First-principles data

With r2SCAN meta-GGA, we obtain for beta′-molybdenum trioxide a compression modulus of 34 GPa.

With r2SCAN meta-GGA, we obtain for orthorhombic Mg₆PdAu₅ in #71 a compression modulus of 95 GPa.

Calculations on monoclinic ZnIn₂GeN₄ in #7 with r²SCAN+rVV10 yield a compression modulus of 164 GPa.

With r2SCAN meta-GGA, we obtain for monoclinic Ca₃Hf₂TaN₆ in #12 a compression modulus of 192 GPa.

Calculations on cubic Y₃AlO in #221 with r²SCAN+rVV10 yield a compression modulus of 91 GPa.

With r²SCAN+rVV10, we obtain for triclinic Cs₈Au₈RuI₁₅Br₈ in #1 a compression modulus of 16 GPa.

Calculations on CaAlSi in P4/nmm with PET-OMat-S (machine-learned potential) yield a compression modulus of 47 GPa.

Calculations on CdIn2SiAs4 in I-42m with r2SCAN meta-GGA yield a compression modulus of 62 GPa.

With r2SCAN meta-GGA, we obtain for tetragonal Ti₂FeNiIr₂Ga₂ in #115 a compression modulus of 199 GPa.

With r2SCAN meta-GGA, we obtain for tetragonal BaPd₄Si₄ in #87 a compression modulus of 115 GPa.

Calculations on UNBr in P4/nmm with r²SCAN+rVV10 yield a compression modulus of 50 GPa.

With r²SCAN+rVV10, we obtain for monoclinic Sr₆Bi₂SbP in #14 a compression modulus of 31 GPa.